[HSE] monoclinic Ni8SiSe15 (space group #8): theoretical bandgap energy = 0.75 eV
[r2SCAN with HSE06 band edges] orthorhombic SrTiO3 (space group #74) (remark: By its imaginary polar vibration the perfect crystal would distort at 0 K, and these numbers are for the undistorted form): p-type Fermi-level pinning energy relative to the valence band maximum = 1.08 eV, n-type doping limit (E_CBM − EF) = -1.18 eV
[r²SCAN] tetragonal YMg7 (space group #139): mean atoms-in-molecules (AIM) charge on Y = 0.99 e, mean atoms-in-molecules (AIM) charge on Mg = -0.14 e
[GGA-PBEsol] Al4Se3S2 (space group C2/m): volume = 19.3 Å^3/atom
[r²SCAN] La2MgPt4Si3 (space group P-4m2): 5d orbital population per La atom (occupied states) = 2.2, La 5d-band center vs. EF (occupied states) = -2.88 eV, 4f orbital population per La atom (occupied states) = 0.2, La 4f-band center vs. EF (occupied states) = -2.34 eV, 5d orbital population per Pt atom (occupied states) = 9.0, Pt 5d-band center vs. EF (occupied states) = -4.02 eV
[r²SCAN] BaIn2(P2O7)2 (space group C2/c): second-order elastic constant C44 = 26.6 GPa, second-order elastic constant C55 = 55.2 GPa, second-order elastic constant C66 = 45.9 GPa, second-order elastic constant C15 = 3.2 GPa, second-order elastic constant C25 = 12.1 GPa, second-order elastic constant C35 = 13.3 GPa
[r²SCAN] monoclinic SrMnOSe (space group #11): strontium electric field gradient (Vzz) = 7.94 ×10²¹ V/m², ηQ(Sr) = 0.75, Sr quadrupolar coupling magnitude = 58.6 MHz, highest zero-field quadrupole resonance frequency of the Sr nuclei = 9.31 MHz, manganese electric field gradient (Vzz) = -7.92 ×10²¹ V/m², ηQ(Mn) = 0.01
[r²SCAN] TiVAl4B12 (space group P6/mmm) (remark: the magnetic order is undecided): net magnetization = 0.03 μB per atom
[r2SCAN+rVV10] triclinic C19H16N2O2 (space group #2): electron effective mass at 3° from the a axis = 5.9 mₑ, electron effective mass at 23° from the normal to the ab plane = 43 mₑ
[HISS] tetragonal Ag4Sn(110) slab (space group #87), 13.8 Å film: average DOS within approximately ±0.2 eV of the Fermi level = 0.247 states/eV per atom
[r2SCAN shifted to the HSE06 gap] monoclinic Ca2ScUS6 (space group #14): real part of the refractive index for E ∥ a at 589 nm = 2.64, real part of the refractive index for E ∥ b at 589 nm = 2.68, refractive index n for 589 nm light polarised normal to (001) = 2.70
[r2SCAN with HSE06 band edges] cubic BaZrO3, Dy replacing Ba, in the growth that favours it most (remark: further charges may be stable): defect formation energy with EF halfway between the VBM and CBM = -0.31 eV
[r2SCAN+U and HSE06] monoclinic NiCr3(PO4)4 (space group #6) (remark: signs depend on the cell's orientation): piezoelectric stress constant (e31) = 0.06 C m⁻², piezoelectric stress constant (e32) = -0.03 C m⁻², piezoelectric stress constant (e33) = -0.05 C m⁻², piezoelectric stress constant (e35) = 0.16 C m⁻²
[GGA-PBEsol] trigonal BaGaSnH(11-20) slab (space group #156), 4.5 Å film: theoretical bandgap energy = 0.33 eV
[PBEsol+DMFT] ZrCo4P2 (space group P42/mnm): max. long-lived d moment (PM state) = 0.246 μ_B, largest unscreened (instantaneous) d-shell local moment = 1.415 μ_B, quasi-particle mass in units of the bare band mass = 1.419
[r2SCAN+rVV10] orthorhombic C12H6N2O4Pb (space group #31): electron effective mass m* = 2.00 mₑ
[r²SCAN] monoclinic Na3DyY2S6 (space group #12): formation energy = -2.15 eV per atom
[r2SCAN+U] rhombohedral BiFe(BO3)2 (space group #148), at 600 K: frequency at which the normalised accumulated lattice thermal conductivity reaches 50% = 59 cm-1, frequency at which the normalised accumulated lattice thermal conductivity reaches 90% = 263 cm-1
[GGA-PBEsol] tetragonal Cs2K2OCl2 (space group #139): Voigt–Reuss–Hill shear modulus = 6.84 GPa, Hill Young's modulus EH = 17.95 GPa, single-crystal elastic constant C11 = 38.58 GPa, single-crystal elastic constant C12 = 8.52 GPa, single-crystal elastic constant C13 = 6.12 GPa
[HSE06 + SOC] cubic Tl3VS4 (space group #217), positive charge carriers (holes): thermoelectric power at room temperature and a carrier density of 1e+18 cm⁻³ = 740 μV/K, thermoelectric power at room temperature and a carrier density of 1e+19 cm⁻³ = 542 μV/K, thermoelectric power at room temperature and a carrier density of 1e+20 cm⁻³ = 345 μV/K, thermoelectric power at room temperature and a carrier density of 1e+21 cm⁻³ = 160 μV/K
[r2SCAN+rVV10] hexagonal ScPdGe (space group #189): ρ_calc = 7.33 g/cm3, energy above the convex hull of competing phases = -61 meV atom⁻¹, cohesive energy per atom = 5.23 eV per atom, DOS(EF) = 0.58 per eV per atom
[r²SCAN] monoclinic Na3Sc(BO3)2 (space group #14), at 300 K: constant-volume heat capacity = 2.64 MJ/(m³ K)
[r²SCAN] Ag2TiWO6 (space group P-1), no spin: formation energy = -1.95 eV per atom
[r2SCAN+rVV10] monoclinic Ba2CaAl2Sb4 (space group #12): electron effective mass m* = 0.28 mₑ